Simulation summary

r²SCAN+rVV10 gives Bi2La7N2Sb [I4/mmm, No. 139] a free-carrier plasma energy without interband screening of 3.21 eV, a lowest of the three principal unscreened plasma energies of 1.35 eV, an energy of the lowest plasmon mode of 11.06 eV, a fraction of incident sunlight absorbed by an opaque specimen of 54 %, a visible light transmission (VLT) through a 10 nm film of 46 % and a width of the hyperbolic frequency range of 0.00 eV.
r²SCAN+U predicts that MnNa2O6Os [I4/m, No. 87] has a free-carrier plasma energy without interband screening of 2.91 eV, a lowest of the three principal unscreened plasma energies of 2.33 eV, an energy of the lowest plasmon mode of 4.22 eV, an above-plasmon transparency window width of 0.00 eV, a fraction of incident sunlight absorbed by an opaque specimen of 68 % and a visible light transmission (VLT) through a 10 nm film of 47 %.
r2SCAN predicts that CrV [Imma, No. 74] has a free-carrier plasma energy without interband screening of 5.52 eV, a lowest of the three principal unscreened plasma energies of 4.72 eV, an energy of the lowest plasmon mode of 10.52 eV, a fraction of incident sunlight absorbed by an opaque specimen of 40 %, a visible light transmission (VLT) through a 10 nm film of 15 % and a width of the hyperbolic frequency range of 0.00 eV.
r2SCAN gives Y2RuPdAl4 [Amm2] a free-carrier plasma energy without interband screening of 3.65 eV, a lowest of the three principal unscreened plasma energies of 3.17 eV, an energy of the lowest plasmon mode of 15.20 eV, a quasi-static Q_LSPR (−ε_1/ε_2) at 633 nm of 0.17, a fraction of incident sunlight absorbed by an opaque specimen of 42 % and a visible light transmission (VLT) through a 10 nm film of 29 %.
r2SCAN predicts that Ca2GaPt3 [R-3m, No. 166] has a free-carrier plasma energy without interband screening of 4.15 eV, a lowest of the three principal unscreened plasma energies of 3.99 eV, an energy of the lowest plasmon mode of 11.44 eV, a quasi-static Q_LSPR (−ε_1/ε_2) at 633 nm of 0.44, a fraction of incident sunlight absorbed by an opaque specimen of 36 % and a visible light transmission (VLT) through a 10 nm film of 27 %.
r2SCAN predicts that AgMg2Sc2 [I4/mmm, No. 139] has a free-carrier plasma energy without interband screening of 3.91 eV, a lowest of the three principal unscreened plasma energies of 2.99 eV, an energy of the lowest plasmon mode of 11.48 eV, a quasi-static Q_LSPR (−ε_1/ε_2) at 633 nm of 0.57, a fraction of incident sunlight absorbed by an opaque specimen of 39 % and a visible light transmission (VLT) through a 10 nm film of 38 %.
r2SCAN predicts that AuInLa3Mg2Pt2 [Amm2, No. 38] has a free-carrier plasma energy without interband screening of 3.15 eV, a lowest of the three principal unscreened plasma energies of 2.31 eV, an energy of the lowest plasmon mode of 11.95 eV, a quasi-static Q_LSPR (−ε_1/ε_2) at 633 nm of 0.24, a fraction of incident sunlight absorbed by an opaque specimen of 41 % and a visible light transmission (VLT) through a 10 nm film of 28 %.
r2SCAN gives TaNb5C6 [C2/m] a free-carrier plasma energy without interband screening of 6.95 eV, a lowest of the three principal unscreened plasma energies of 6.76 eV, an energy of the lowest plasmon mode of 18.12 eV, a quasi-static Q_LSPR (−ε_1/ε_2) at 633 nm of 0.34, a fraction of incident sunlight absorbed by an opaque specimen of 36 % and a visible light transmission (VLT) through a 10 nm film of 43 %.